Co$_{6}$CaGe$_{6}$ (space group Immm) | r²SCAN | Drude plasma energy ħΩ_p 2.32 eV | rms Fermi velocity ⟨v_F²⟩^(1/2) 2.59 ×10⁵ m/s | λ × ρ$_{0}$ 26.5 ×10⁻¹⁶ Ω m² | min. plasma freq. 2.06 eV | largest principal value of ω$_{p}$ 2.74 eV | resistivity–mean free path product along the best axis 22.1 ×10⁻¹⁶ Ω m²
LaZn13 (space group Fm-3c) | r²SCAN | Drude plasma energy ħΩ_p 4.33 eV | rms Fermi velocity ⟨v_F²⟩^(1/2) 7.10 ×10⁵ m/s | λ × ρ$_{0}$ 20.1 ×10⁻¹⁶ Ω m²
GaAgLa$_{3}$ (space group Cmcm) | r²SCAN | Drude plasma energy ħΩ_p 2.72 eV | rms Fermi velocity ⟨v_F²⟩^(1/2) 3.10 ×10⁵ m/s | λ × ρ$_{0}$ 22.8 ×10⁻¹⁶ Ω m² | min. plasma freq. 1.70 eV | largest principal value of ω$_{p}$ 3.16 eV | resistivity–mean free path product along the best axis 17.6 ×10⁻¹⁶ Ω m²
ZnLa$_{6}$Ge (space group I4/mmm) | r²SCAN | Drude plasma energy ħΩ_p 2.46 eV | rms Fermi velocity ⟨v_F²⟩^(1/2) 2.96 ×10⁵ m/s | λ × ρ$_{0}$ 26.0 ×10⁻¹⁶ Ω m² | min. plasma freq. 2.00 eV | largest principal value of ω$_{p}$ 2.66 eV | resistivity–mean free path product along the best axis 22.2 ×10⁻¹⁶ Ω m²
Ga$_{4}$Ni$_{13}$Sc$_{6}$ (space group Im$\bar{3}$m) | r²SCAN | Drude plasma energy ħΩ_p 2.79 eV | rms Fermi velocity ⟨v_F²⟩^(1/2) 3.06 ×10⁵ m/s | λ × ρ$_{0}$ 20.8 ×10⁻¹⁶ Ω m²
Bi$_{2}$Mg$_{2}$La (space group P$\bar{3}$m1) | r2SCAN+rVV10 | Drude plasma energy ħΩ_p 3.23 eV | rms Fermi velocity ⟨v_F²⟩^(1/2) 4.97 ×10⁵ m/s | λ × ρ$_{0}$ 25.0 ×10⁻¹⁶ Ω m² | min. plasma freq. 1.15 eV | largest principal value of ω$_{p}$ 3.87 eV | resistivity–mean free path product along the best axis 17.5 ×10⁻¹⁶ Ω m²
Pt$_{4}$Mg$_{4}$Sr$_{3}$ (space group Immm) | r²SCAN | Drude plasma energy ħΩ_p 3.57 eV | rms Fermi velocity ⟨v_F²⟩^(1/2) 5.67 ×10⁵ m/s | λ × ρ$_{0}$ 23.4 ×10⁻¹⁶ Ω m² | min. plasma freq. 2.62 eV | largest principal value of ω$_{p}$ 4.42 eV | resistivity–mean free path product along the best axis 15.6 ×10⁻¹⁶ Ω m²
InPt$_{8}$La$_{3}$ (space group R3m) | r²SCAN | Drude plasma energy ħΩ_p 2.93 eV | rms Fermi velocity ⟨v_F²⟩^(1/2) 3.32 ×10⁵ m/s | λ × ρ$_{0}$ 20.6 ×10⁻¹⁶ Ω m² | min. plasma freq. 2.78 eV | largest principal value of ω$_{p}$ 3.00 eV | resistivity–mean free path product along the best axis 19.4 ×10⁻¹⁶ Ω m²
IrRu$_{2}$W (space group Amm2) | r²SCAN | Drude plasma energy ħΩ_p 4.55 eV | rms Fermi velocity ⟨v_F²⟩^(1/2) 4.14 ×10⁵ m/s | λ × ρ$_{0}$ 11.5 ×10⁻¹⁶ Ω m² | min. plasma freq. 4.48 eV | largest principal value of ω$_{p}$ 4.59 eV | resistivity–mean free path product along the best axis 11.0 ×10⁻¹⁶ Ω m²
Hf3O (space group R32) | r²SCAN | Drude plasma energy ħΩ_p 1.75 eV | rms Fermi velocity ⟨v_F²⟩^(1/2) 2.67 ×10⁵ m/s | λ × ρ$_{0}$ 45.9 ×10⁻¹⁶ Ω m² | min. plasma freq. 1.48 eV | largest principal value of ω$_{p}$ 2.19 eV | resistivity–mean free path product along the best axis 29.3 ×10⁻¹⁶ Ω m²
PaHCl (space group R$\bar{3}$m) | r2SCAN+rVV10 | Drude plasma energy ħΩ_p 2.59 eV | rms Fermi velocity ⟨v_F²⟩^(1/2) 2.79 ×10⁵ m/s | λ × ρ$_{0}$ 23.4 ×10⁻¹⁶ Ω m² | min. plasma freq. 0.35 eV | largest principal value of ω$_{p}$ 3.16 eV | resistivity–mean free path product along the best axis 15.8 ×10⁻¹⁶ Ω m²
NiRhZnIn (space group Pmmm) | r²SCAN | Drude plasma energy ħΩ_p 4.66 eV | rms Fermi velocity ⟨v_F²⟩^(1/2) 7.07 ×10⁵ m/s | λ × ρ$_{0}$ 16.9 ×10⁻¹⁶ Ω m² | min. plasma freq. 4.02 eV | largest principal value of ω$_{p}$ 5.67 eV | resistivity–mean free path product along the best axis 11.3 ×10⁻¹⁶ Ω m²
AuVNb (space group Cm) | r²SCAN | Drude plasma energy ħΩ_p 2.55 eV | rms Fermi velocity ⟨v_F²⟩^(1/2) 2.39 ×10⁵ m/s | λ × ρ$_{0}$ 19.8 ×10⁻¹⁶ Ω m² | min. plasma freq. 1.86 eV | largest principal value of ω$_{p}$ 3.33 eV | resistivity–mean free path product along the best axis 12.1 ×10⁻¹⁶ Ω m²
IrNiLa$_{4}$ (space group C2/m) | r²SCAN | Drude plasma energy ħΩ_p 3.31 eV | rms Fermi velocity ⟨v_F²⟩^(1/2) 3.89 ×10⁵ m/s | λ × ρ$_{0}$ 18.4 ×10⁻¹⁶ Ω m² | min. plasma freq. 2.68 eV | largest principal value of ω$_{p}$ 3.68 eV | resistivity–mean free path product along the best axis 15.2 ×10⁻¹⁶ Ω m²
Ir$_{8}$Rh$_{2}$Fe (space group C2/m) | r²SCAN | Drude plasma energy ħΩ_p 3.37 eV | rms Fermi velocity ⟨v_F²⟩^(1/2) 2.49 ×10⁵ m/s | λ × ρ$_{0}$ 11.9 ×10⁻¹⁶ Ω m² | min. plasma freq. 3.03 eV | largest principal value of ω$_{p}$ 3.53 eV | resistivity–mean free path product along the best axis 10.7 ×10⁻¹⁶ Ω m²
ZrSbSe$_{4}$ (space group C2/m) | r2SCAN+rVV10 | Drude plasma energy ħΩ_p 2.68 eV | rms Fermi velocity ⟨v_F²⟩^(1/2) 4.51 ×10⁵ m/s | λ × ρ$_{0}$ 34.2 ×10⁻¹⁶ Ω m² | min. plasma freq. 1.04 eV | largest principal value of ω$_{p}$ 3.68 eV | resistivity–mean free path product along the best axis 20.6 ×10⁻¹⁶ Ω m²
CoLaC$_{2}$ (space group Amm2) | r²SCAN | Drude plasma energy ħΩ_p 1.49 eV | rms Fermi velocity ⟨v_F²⟩^(1/2) 1.99 ×10⁵ m/s | λ × ρ$_{0}$ 46.3 ×10⁻¹⁶ Ω m² | min. plasma freq. 1.39 eV | largest principal value of ω$_{p}$ 1.59 eV | resistivity–mean free path product along the best axis 42.0 ×10⁻¹⁶ Ω m²
BiFePtO6 (space group P-31c) | r2SCAN+U | Drude plasma energy ħΩ_p 0.70 eV | rms Fermi velocity ⟨v_F²⟩^(1/2) 1.66 ×10⁵ m/s | λ × ρ$_{0}$ 253 ×10⁻¹⁶ Ω m² | min. plasma freq. 0.62 eV | largest principal value of ω$_{p}$ 0.74 eV | resistivity–mean free path product along the best axis 240 ×10⁻¹⁶ Ω m²
GaRh$_{2}$Mg$_{2}$Sc$_{5}$ (space group P4/mbm) | r²SCAN | Drude plasma energy ħΩ_p 2.81 eV | rms Fermi velocity ⟨v_F²⟩^(1/2) 2.75 ×10⁵ m/s | λ × ρ$_{0}$ 19.7 ×10⁻¹⁶ Ω m² | min. plasma freq. 2.47 eV | largest principal value of ω$_{p}$ 3.38 eV | resistivity–mean free path product along the best axis 16.6 ×10⁻¹⁶ Ω m²
Au$_{2}$PtCa$_{3}$ (space group Cmmm) | r²SCAN | Drude plasma energy ħΩ_p 5.65 eV | rms Fermi velocity ⟨v_F²⟩^(1/2) 6.95 ×10⁵ m/s | λ × ρ$_{0}$ 11.8 ×10⁻¹⁶ Ω m² | min. plasma freq. 5.58 eV | largest principal value of ω$_{p}$ 5.74 eV | resistivity–mean free path product along the best axis 11.1 ×10⁻¹⁶ Ω m²
Cu$_{4}$NbTi (space group Immm) | r²SCAN | Drude plasma energy ħΩ_p 4.45 eV | rms Fermi velocity ⟨v_F²⟩^(1/2) 4.95 ×10⁵ m/s | λ × ρ$_{0}$ 13.3 ×10⁻¹⁶ Ω m² | min. plasma freq. 3.43 eV | largest principal value of ω$_{p}$ 5.97 eV | resistivity–mean free path product along the best axis 8.47 ×10⁻¹⁶ Ω m²
Y3Al2Si4 (space group C2/m) | r²SCAN | Drude plasma energy ħΩ_p 4.06 eV | rms Fermi velocity ⟨v_F²⟩^(1/2) 5.66 ×10⁵ m/s | λ × ρ$_{0}$ 18.0 ×10⁻¹⁶ Ω m² | min. plasma freq. 3.42 eV | largest principal value of ω$_{p}$ 4.61 eV | resistivity–mean free path product along the best axis 14.6 ×10⁻¹⁶ Ω m²
HoNiGe3 (space group Cmmm) | r²SCAN | Drude plasma energy ħΩ_p 4.17 eV | rms Fermi velocity ⟨v_F²⟩^(1/2) 6.97 ×10⁵ m/s | λ × ρ$_{0}$ 21.2 ×10⁻¹⁶ Ω m² | min. plasma freq. 2.58 eV | largest principal value of ω$_{p}$ 4.86 eV | resistivity–mean free path product along the best axis 15.8 ×10⁻¹⁶ Ω m²
Cr$_{4}$Mo$_{3}$W (space group Pmmm) | r²SCAN | Drude plasma energy ħΩ_p 6.17 eV | rms Fermi velocity ⟨v_F²⟩^(1/2) 6.61 ×10⁵ m/s | λ × ρ$_{0}$ 9.04 ×10⁻¹⁶ Ω m² | min. plasma freq. 6.07 eV | largest principal value of ω$_{p}$ 6.27 eV | resistivity–mean free path product along the best axis 8.74 ×10⁻¹⁶ Ω m²
lutetium polonide (LuPo) (space group Fm$\bar{3}$m) | r2SCAN+rVV10 | Drude plasma energy ħΩ_p 5.68 eV | rms Fermi velocity ⟨v_F²⟩^(1/2) 7.38 ×10⁵ m/s | λ × ρ$_{0}$ 12.1 ×10⁻¹⁶ Ω m²
AlIr$_{3}$La$_{2}$Si$_{4}$ (space group P$\bar{4}$m2) | r²SCAN | Drude plasma energy ħΩ_p 4.09 eV | rms Fermi velocity ⟨v_F²⟩^(1/2) 4.58 ×10⁵ m/s | λ × ρ$_{0}$ 14.3 ×10⁻¹⁶ Ω m² | min. plasma freq. 2.28 eV | largest principal value of ω$_{p}$ 4.74 eV | resistivity–mean free path product along the best axis 11.0 ×10⁻¹⁶ Ω m²
In$_{5}$Cu$_{2}$Mg$_{4}$ (space group P2/m) | r²SCAN | Drude plasma energy ħΩ_p 6.56 eV | rms Fermi velocity ⟨v_F²⟩^(1/2) 10.2 ×10⁵ m/s | λ × ρ$_{0}$ 12.4 ×10⁻¹⁶ Ω m² | min. plasma freq. 5.69 eV | largest principal value of ω$_{p}$ 7.61 eV | resistivity–mean free path product along the best axis 10.0 ×10⁻¹⁶ Ω m²
Ru$_{2}$Ni$_{7}$La$_{3}$ (space group R$\bar{3}$m) | r²SCAN | Drude plasma energy ħΩ_p 1.85 eV | rms Fermi velocity ⟨v_F²⟩^(1/2) 2.05 ×10⁵ m/s | λ × ρ$_{0}$ 32.8 ×10⁻¹⁶ Ω m² | min. plasma freq. 1.62 eV | largest principal value of ω$_{p}$ 1.95 eV | resistivity–mean free path product along the best axis 29.8 ×10⁻¹⁶ Ω m²
Y8Ge3CTe4 (space group R-3m) | r2SCAN+rVV10 | Drude plasma energy ħΩ_p 0.90 eV | rms Fermi velocity ⟨v_F²⟩^(1/2) 3.38 ×10⁵ m/s | λ × ρ$_{0}$ 219 ×10⁻¹⁶ Ω m² | min. plasma freq. 0.89 eV | largest principal value of ω$_{p}$ 0.92 eV | resistivity–mean free path product along the best axis 217 ×10⁻¹⁶ Ω m²
InRhHf (space group P$\bar{6}$2m) | r²SCAN | Drude plasma energy ħΩ_p 2.02 eV | rms Fermi velocity ⟨v_F²⟩^(1/2) 2.58 ×10⁵ m/s | λ × ρ$_{0}$ 33.5 ×10⁻¹⁶ Ω m² | min. plasma freq. 1.79 eV | largest principal value of ω$_{p}$ 2.43 eV | resistivity–mean free path product along the best axis 22.3 ×10⁻¹⁶ Ω m²
Sn$_{4}$PtPd$_{15}$ (space group P4/mmm) | r²SCAN | Drude plasma energy ħΩ_p 2.13 eV | rms Fermi velocity ⟨v_F²⟩^(1/2) 2.84 ×10⁵ m/s | λ × ρ$_{0}$ 36.8 ×10⁻¹⁶ Ω m² | min. plasma freq. 1.74 eV | largest principal value of ω$_{p}$ 2.29 eV | resistivity–mean free path product along the best axis 32.2 ×10⁻¹⁶ Ω m²
AlCuMg (space group Amm2) | r²SCAN | Drude plasma energy ħΩ_p 4.20 eV | rms Fermi velocity ⟨v_F²⟩^(1/2) 6.49 ×10⁵ m/s | λ × ρ$_{0}$ 19.4 ×10⁻¹⁶ Ω m² | min. plasma freq. 4.04 eV | largest principal value of ω$_{p}$ 4.36 eV | resistivity–mean free path product along the best axis 18.9 ×10⁻¹⁶ Ω m²